Simulation summary

## TiCuAl [Cmcm]
r²SCAN results
net spin moment: 0.10 Bohr magnetons per atom

## FeCoB [Fmmm]
r2SCAN + spin-orbit coupling results
mL(Co) with spins along the a direction: 0.051 μB
Co orbital magnetic moment (spin quantization axis along c): 0.040 μB

## SrCa3Au2Sb2 [P-4m2]
GGA-PBEsol results
bulk elastic modulus: 48 GPa

## orthorhombic NaCo2F5 [Cmcm]
r2SCAN+U results
Vzz(Na): -0.86 ×10²¹ V/m²
asymmetry parameter of the electric field gradient at Na: 0.05
magnitude of CQ(Na): 2.15 MHz
maximum sodium nuclear quadrupole resonance (NQR) frequency: 1.08 MHz
Vzz(Co): -7.76 ×10²¹ V/m²
asymmetry parameter of the electric field gradient at Co: 0.65